SnRu3Nb2 in No. 65 by r2SCAN → states at the Fermi level per eV per atom of its element (Nb 4d) 1.13, states at the Fermi level per eV per atom of its element (Ru 4d) 0.79, states at the Fermi level per eV per atom of its element (Sn 5s) 0.15, states at the Fermi level per eV per atom of its element (Sn 5p) 0.14